First-principles data

compound  symmetry  system  functional  remark  result
Ge3Si  P21/m  P substituting for Ge (site 1 of 3), 1 in 48  AM05  -  calculated gap between filled and empty levels 0.000 eV
amorphous Hf82Al18 oxide  -  -  r2SCAN+rVV10  a learned potential made the glass  density 8.685 g/cm³; Young's modulus 156.075 GPa; mean coordination of the cations 6.142; mean bond length 2.073 Å; formation energy -3.652 eV/atom